DFT results

formula; space group; functional; result
Y3Pt7Ge2; No. 65; r²SCAN; "Y 4d orbital occupancy per atom 2.0; occupied Y 4d band center relative to the Fermi level -3.34 eV; Pt 5d orbital occupancy per atom 9.0; occupied Pt 5d band center relative to the Fermi level -3.68 eV; Ge 4s orbital occupancy per atom 1.4; occupied Ge 4s band center relative to the Fermi level -9.98 eV"
orthorhombic CsReO4; -; r²SCAN; "Cs 5p orbital occupancy per atom 6.0; occupied Cs 5p band center relative to the valence band maximum -4.90 eV; Re 5d orbital occupancy per atom 3.9; occupied Re 5d band center relative to the valence band maximum -3.61 eV; O 2p orbital occupancy per atom 4.7; occupied O 2p band center relative to the valence band maximum -1.49 eV"
Sc2IrAuC; No. 123; r²SCAN; "Sc 3d orbital occupancy per atom 1.8; occupied Sc 3d band center relative to the Fermi level -2.92 eV; Ir 5d orbital occupancy per atom 7.6; occupied Ir 5d band center relative to the Fermi level -3.61 eV; Au 5d orbital occupancy per atom 9.6; occupied Au 5d band center relative to the Fermi level -4.88 eV"
La3NiPt; No. 12; r²SCAN; "La 5d orbital occupancy per atom 2.2; occupied La 5d band center relative to the Fermi level -1.82 eV; La 4f orbital occupancy per atom 0.2; occupied La 4f band center relative to the Fermi level -1.76 eV; Ni 3d orbital occupancy per atom 8.8; occupied Ni 3d band center relative to the Fermi level -1.92 eV"